r2SCAN gives zinc orthoborate [P-1] a crystallographic density Dx of 4.10 g/cm^3 and a cohesive energy per atom of 5.13 eV atom⁻¹.

r2SCAN+U gives vanadium ferrite [P2_1] a crystallographic density Dx of 4.89 g/cm^3 and a decomposition energy ΔEd (compound minus competing phases) of 60 meV atom⁻¹.

r2SCANh gives BaHo2PdO5 [P4/mbm] a crystallographic density Dx of 8.90 g/cm^3.

r2SCAN gives W2MoMn3B4 [Amm2] a crystallographic density Dx of 10.87 g/cm^3, a decomposition energy ΔEd (compound minus competing phases) of 18 meV atom⁻¹, a cohesive energy per atom of 6.02 eV atom⁻¹ and a DOS at the Fermi level of 0.30 per eV per atom.